{"formula": "cubic SnIrCoTi", "sg": "#216", "xc": "DFT (r2SCAN)", "μ_Ti [μB]": 0.13, "μ_Co [μB]": 1.71, "μ_Ir [μB]": 0.21}
{"formula": "triclinic AuSb₂H₄F₁₆", "sg": "#2", "xc": "r2SCAN+rVV10", "μ_Au [μB]": 0.62}